DFT results

When HfRuFe4 in F-43m is calculated with PBEsol+SOC (remark: another spin order may be lower), the total magnetic moment per formula unit is 9.61 μB.
We ran r2SCAN meta-GGA on LuYCl₆ in R3, No. 146 and found that its total magnetic moment per formula unit is 0.00 μB.
We ran r²SCAN+U on HgMnTeO₆ in P312, No. 149 and found that its total magnetic moment per formula unit is 3.00 μB.
When ThTe₂ in Pnma, No. 62 is calculated with r²SCAN+rVV10, the total magnetic moment per formula unit is 0.00 μB.
When ReRu₃Si₄ in R3, No. 146 is calculated with r2SCAN meta-GGA, the total magnetic moment per formula unit is 0.00 μB.
When La3TiAl2O9 in P4/mmm is calculated with r2SCAN meta-GGA (remark: another spin order may be lower), the total magnetic moment per formula unit is 0.79 μB.
We ran LAK on RbP in P2₁2₁2₁, No. 19 and found that its total magnetic moment per formula unit is 0.00 μB.
When Ag₃Cu₈AuO₆ in P1̄, No. 2 is calculated with r²SCAN+U, the total magnetic moment per formula unit is 0.00 μB.
When YAgPb in P-62m is calculated with r2SCAN meta-GGA, the total magnetic moment per formula unit is 0.00 μB.
When delafossite LaCuO2 in R-3m is calculated with r2SCAN meta-GGA, the total magnetic moment per formula unit is 0.00 μB.
When Y₃Bi₅O₁₂ in P2₁2₁2₁, No. 19 is calculated with r²SCAN+U, the total magnetic moment per formula unit is 0.00 μB.
When Ni₃Fe in I4/mmm, No. 139 is calculated with DFT (PBEsol), the total magnetic moment per formula unit is 4.51 μB.
We ran r2SCAN meta-GGA on VMo₃ in Fm3̄m, No. 225 and found that its total magnetic moment per formula unit is 0.00 μB.
We ran r2SCAN meta-GGA on InAsO4 in I-4 and found that its total magnetic moment per formula unit is 0.00 μB.
We ran r2SCAN meta-GGA on Heusler Rh₂MnSi and found that its total magnetic moment per formula unit is 5.0 μB.
We ran DFT (PBE) on Hf₂TiVO₈ in Cmm2, No. 35 (remark: another spin order may be lower) and found that its total magnetic moment per formula unit is 1.00 μB.